Computed values

| formula | space group | theory | ε_1 at 633 nm | optical dielectric constant (imaginary part, 633 nm) |
|---|---|---|---|---|
| La₃Fe₂Si₂N₃ | No. 139 | r²SCAN | 7.0 | 8.5 |
| rocksalt NdBi | - | r2SCAN+rVV10 | 9.0 | 12 |